Calculated properties

When AgGaSe₂O₈ in No. 12 is calculated with HSE06, the unit cell volume is 339.7 Å³ and the number of formula units Z is 2.
We ran r2SCAN+rVV10 on the thallium mercury oxide Tl₂HgO₂ in No. 14 and found that its cell volume is 422.2 Å³, its number of atoms in the cell is 20 and its volume per atom is 21.11 Å³.
When auricupride (AuCu₃) is calculated with PBEsol, the conventional cell volume (4 atoms) is 51.21 Å³.
We ran r2SCAN on NaLiCd2 in P4/mmm and found that its volume of the conventional unit cell is 86.24 Å³ and its number of atoms in the cell is 4.
We ran PBEsol on the hafnium telluride Hf₂Te in No. 63 and found that its volume of the unit cell is 253.6 Å³ and its number of atoms in the cell is 12.
We ran r2SCAN+U on the calcium manganese titanium oxide Ca₄MnTiO₈ in No. 65 and found that its conventional cell volume (28 atoms) is 334.0 Å³.
We ran r2SCAN+rVV10 on C₁₄H₁₆N₂O₂S₄ in No. 14 and found that its unit cell volume is 775.2 Å³ and its number of formula units Z is 2.
When the lead tin sulfide Pb₄Sn₃S₇ in No. 160 is calculated with SevenNet-0 (machine-learned potential), the volume of the conventional unit cell (hexagonal axes, Z = 3) is 1100 Å³ and the volume per atom is 26.20 Å³.
When the Sr-Ni-Cu-Zn compound SrNiCuZn in No. 160 is calculated with r2SCAN, the unit cell volume (hexagonal axes, Z = 3) is 238.4 Å³.
We ran r2SCAN+D4 on Bi₂Sb₄Te₆Se₃ in No. 164 and found that its cell volume (15 atoms) is 475.7 Å³.
We ran r2SCAN on the copper chromium tin selenide CuCrSnSe₄ in No. 74 and found that its conventional cell volume is 618.0 Å³, its number of atoms in the cell is 28 and its volume per atom is 22.07 Å³.
We ran PBEsol on rutile ruthenia and found that its unit cell volume (6 atoms) is 61.76 Å³.